DFT results

## Rh₃Zn₈ (space group #12)
r²SCAN results
V/N: 13.5 Å³/atom

## Sr₃Hg₃Sb₄ (space group #220)
r²SCAN results
V/N: 29.8 Å³/atom

## ZrSe₂IBr (space group #2)
r²SCAN+rVV10 results
V/N: 29.9 Å³/atom

## VTiCN (space group R3m), at 2.5 GPa
AM05 results
V/N: 9.0 Å³/atom

## ordered Cd₀.₅Zn₀.₅F₂ (space group #88)
r²SCAN results
V/N: 12.3 Å³/atom

## SnGeBi₂Te₅ (space group #160), +2.4% uniaxial strain along [1-100]
r²SCAN+rVV10 results
V/N: 33.3 Å³/atom

## Cs₂SiF₂Br₂Cl₂ (space group #69)
PET-MAD-S 1.6 (machine-learned potential) results
V/N: 30.0 Å³/atom

## W₂MoTe₂Se₂S₂ (space group #156)
r²SCAN+rVV10 results
V/N: 21.9 Å³/atom